Calculated properties

r2SCAN gives NiHfN2 (nickel hafnium nitride) (space group I41/amd, tetragonal) a ρ_calc of 10.41 g/cm^3, a formation energy ΔEcp relative to the most competing phases of 71 meV per atom and a cohesive energy (E_coh) of 6.17 eV atom⁻¹.
r2SCAN gives HfCuGeAs (space group P4/nmm, tetragonal) an E_f of -0.56 eV atom⁻¹.
PBE predicts that CsK3F4 (cesium potassium fluoride) (space group Pm-3m, cubic) has an incompressibility of 26 GPa.
PBE predicts that LaLuO3 (lanthanum lutetium oxide) (space group P21/m, monoclinic) has an a of 5.881 angstrom, a b-axis length of 3.753 angstrom, a unit-cell parameter c of 6.618 angstrom, a ρ_calc of 8.230 g/cm^3, an avg. NN distance rNN of 2.242 angstrom and a lattice angle β of the conventional cell of 90.90 degrees.